DFT results

Crystal  Symmetry  Functional  Remark  Highest zone-center phonon frequency [cm-1]
HfCuP  P-6m2  r²SCAN  without LO-TO splitting  412